Computed values

- C14H18N2O (space group P-1, triclinic): r2SCAN+rVV10 average volume of carbon atoms by Bader partitioning 9.1 Å³, average volume of hydrogen atoms by Bader partitioning 6.6 Å³, average volume of oxygen atoms by Bader partitioning 17.2 Å³, average volume of nitrogen atoms by Bader partitioning 12.6 Å³
- Y4Au3Ga (space group Pmm2): r²SCAN average volume of yttrium atoms by Bader partitioning 16.5 Å³, average volume of gold atoms by Bader partitioning 32.0 Å³, average volume of gallium atoms by Bader partitioning 28.7 Å³